First-principles data

r2SCAN predicts that Ti$_3$V$_3$Ge$_2$B (P$\bar{6}$2m) (without spin polarization) has a heat of formation of -0.61 eV/atom. r²SCAN+rVV10 predicts that Rb$_2$Li$_{12}$S$_7$ (P$\bar{6}$) has a heat of formation of -1.45 eV/atom.